DFT results

r2SCAN+rVV10 run on La3Cu11 (Immm) finished: bulk modulus B0 = 94 GPa
DFT (PBEsol) run on KRb3Pt2H4 (P-4m2), -2.4% uniaxial strain along [100], other dimensions held finished: lowest zone-center optical phonon frequency (negative if imaginary) = 32.03 cm⁻¹, direction-averaged optical dielectric constant = 3.519, n_avg (long-wavelength limit, mean over directions) = 1.876
HSE06 hybrid DFT run on GaInZnP4H4 (P-42_1m) finished: formation energy from the elements = -0.2 eV/atom
HSE06 hybrid DFT run on BaZnSe2O8 (R-3) finished: calculated direct band gap = 5.56 eV, calculated band gap with SOC = 5.36 eV
r2SCAN meta-GGA run on Co4Ce2GeP3 (P-4m2) finished: cerium 5d density of states at the Fermi energy per eV per cerium atom = 0.34, cerium 4f density of states at the Fermi energy per eV per cerium atom = 0.83, cobalt 3d density of states at the Fermi energy per eV per cobalt atom = 0.44, germanium 4s density of states at the Fermi energy per eV per germanium atom = 0.031, germanium 4p density of states at the Fermi energy per eV per germanium atom = 0.26, phosphorus 3p density of states at the Fermi energy per eV per phosphorus atom = 0.16
r2SCAN+rVV10 shifted to the HSE06 gap run on Rb2PtCl4F2 (I4/mmm) finished: direct absorption edge (α = 1 μm⁻¹) = 4.03 eV, calculated absorption onset relative to the band gap = 0.80 eV, direct absorption edge (α = 10 μm⁻¹) = 4.40 eV, absorption coefficient at 589 nm from direct transitions = 0.00 per μm, ideal solar conversion efficiency of a 0.5 micron thick PV cell without phonon-assisted absorption = 0.5 %
r2SCAN meta-GGA run on ZrZnSr2S5 (Cmc2_1) finished: density of states effective mass for electrons = 1.1 m_0, effective density of states in the conduction band at 300 K = 3.1e+19 cm⁻³, gap to the next-higher conduction band = 0.22 eV, hole effective mass = 1.0 m_0, effective hole mass for density of states calculations = 1.1 m_0, valence-band effective DOS at 300 K = 2.9e+19 cm⁻³
HSE06 hybrid DFT run on Ge2Bi2Te5 (Cm), under biaxial strain of +1.6% in the (100) plane, other dimensions fixed finished: ⟨dNN⟩ = 2.835 Å, minimum distance from Bi to its nearest neighbors = 2.917 Å, longest Bi–X distance (X = first-shell neighbor) = 3.429 Å
r2SCAN meta-GGA run on Al5Cu7Hf (Imm2) finished: formation energy from the elements = -0.3 eV/atom
r2SCAN meta-GGA run on Y2WO6 (P2/c) finished: formation energy from the elements = -3.3 eV/atom; vs observed: formation enthalpy = -2929 kJ/mol
r2SCAN meta-GGA run on Ga6Fe6Ca (Immm) finished: mass per unit volume = 7.03 g/cc, E_hull (compound itself excluded from the hull) = 43 meV per atom, cohesive energy = 3.82 eV/atom, electronic DOS g(EF) = 0.54 per eV per atom
r2SCAN+U run on Mn6Zn3O16 (P2_1) finished: E_hull = 104 meV per atom, mass per unit volume = 4.78 g/cc
DFT (PBEsol) run on ordered Sn0.125Ge0.875 (C2/m), v_Ge (q = 0) defect (site 1 of 5), 32-site supercell, μ_Ge at the Ge-rich limit finished: formation energy E_f = 1.8 eV
r2SCAN+rVV10 run on tetragonal PtS(101) on top of tetragonal SnO2(100), coincidence cell 2 finished: work of separation (WoS) = 0.660 J m⁻², shortest distance across the interface = 1.62 Å, interfacial dipole = -0.743 eV
r2SCAN with HSE06 band edges run on clinopyroxene MgGeO3 (C2/c), interstitial H finished: no. of unpaired electrons for defect charge +1 = 0.00, no. of unpaired electrons for defect charge 0 = 1, no. of unpaired electrons for defect charge -1 = 0.00
r2SCAN+rVV10 run on monoclinic Nb6C5(11-1) on top of tetragonal CoSn2(110) finished: work of separation (WoS) = 2.71 J m⁻², shortest distance across the interface = 1.85 Å, ΔΦ (film relative to the substrate) = -0.84 eV
r2SCAN+rVV10 run on MnMg4Te4S (I-4), for T = 300 K finished: κL along a in a single 100 nm grain = 2.7 W m-1 K-1, lattice thermal conductivity along the b axis within a single 100 nm grain = 2.7 W m-1 K-1, grain-interior phonon thermal conductivity parallel to c at 100 nm grain size = 2.5 W m-1 K-1
r2SCAN+rVV10 and r2SCAN run on IrTe6Br3 (R-3c) finished: ν of the strongest IR band = 76 cm⁻¹, absolute infrared intensity of the most intense band = 679 km/mol, total IR intensity = 1835 km/mol, wavenumber of the highest-lying longitudinal polar phonon = 185 cm⁻¹
HSE06 hybrid DFT run on Fe4Mn4Ca3Sr5O24 (Cm) finished: largest unsigned sphere-projected magnetic moment among iron sites = 3.60 Bohr magnetons, largest unsigned sphere-projected magnetic moment among manganese sites = 2.77 Bohr magnetons
PET-OMat-S (machine-learned potential) run on Os4Pd5 (I4/mmm) finished: Hill-averaged shear modulus GH = 109.5 GPa, E_VRH = 283.5 GPa, c11 = 361.1 GPa, c12 = 135.2 GPa, c13 = 183.2 GPa, c33 = 350.0 GPa
r2SCAN+rVV10 with HSE06 band edges run on Ag3SbSe4 (Pmn2_1), v_Ag defect, 4b site (0.2, 0.28, 0.37), under growth conditions most favorable to the defect finished: E_form (EF at midgap) = 0.44 eV
r2SCAN+SOC run on CuMgYP2 (P3m1) (remark: The undoped crystal's own electrons and holes change the coefficient by 10 μV/K or more up to 10¹⁹ per cm³ at 600 K and up to 10¹⁹ at 900 K, and the second set's often at heavier doping and lower temperature too. Those values hang on the gap, and on giving electrons and holes the same relaxation time. r2SCAN usually makes a gap too narrow. HSE06 gives these bands a gap of 0.77 eV) finished: ni(300 K) = 1.2e+16 cm⁻³, ni(600 K) = 1.6e+18 cm⁻³, ni(900 K) = 1.1e+19 cm⁻³
r2SCAN+rVV10 run on Bi2PmK3Se6 (C2/m) (remark: 4f levels left out) finished: E_hull = 0.0 meV per atom, mass per unit volume = 5.32 g/cc, DFT+SOC formation energy = -1.255 eV/atom
r2SCAN+rVV10 run on SnAl2BaS6 (C2/c) finished: mean force-constant self-term for Ba = 92 N/m, mean force-constant self-term for Al = 203 N/m, mean force-constant self-term for Sn = 143 N/m, mean force-constant self-term for S = 133 N/m